RbPdCrF6 (space group F-43m, No. 216) by HSE06 => total magnetic moment 5.00 μB per formula unit
Fr2TlScCl6 (space group P2_1, No. 4) by HSEsol => total magnetic moment 0.00 μB per formula unit
Li4YP2 (space group R-3m, No. 166) by r2SCAN+D4 => total magnetic moment 0.00 μB per formula unit
Li2NdTe2 (space group P-3m1, No. 164) by PBEsol (remark: 4f moments left out) => total magnetic moment 0.00 μB per formula unit
CaMnZnF6 (space group P312, No. 149) by HSE06 (remark: another spin order may be lower) => total magnetic moment 5.00 μB per formula unit
hexagonal GeSb2Te4 (space group R-3m) by rev-vdW-DF2 => total magnetic moment 0.00 μB per formula unit
V2Ir3Pt (space group Cmmm, No. 65) by r2SCAN => total magnetic moment 1.46 μB per formula unit
Ta3NbNi2 (space group Cmmm, No. 65) by r2SCAN => total magnetic moment 0.00 μB per formula unit